Simulation summary

[DFT (r2SCAN)] CuS2/4H-SiC(0001): interfacial energy γ = 1.01 J m-2
[DFT (r2SCAN)] YGa/InAlAs2(001): interfacial energy γ = -1.10 J m-2
[DFT (r2SCAN)] V on diamond(001): interfacial energy γ = 2.82 J m-2
[DFT (r2SCAN)] LaC2/InAlAs2(110): interfacial energy γ = 0.08 J m-2
[DFT (r2SCAN)] VAu2 on AlN(10-10): interfacial energy γ = 1.64 J m-2
[DFT (r2SCAN)] ScSi/H-terminated diamond(111): interfacial energy γ = 0.36 J m-2
[DFT (r2SCAN)] BePd on Ga2AsSb(001): interfacial energy γ = 0.70 J m-2
[DFT (r2SCAN)] Y/GaAs(001): interfacial energy γ = -3.67 J m-2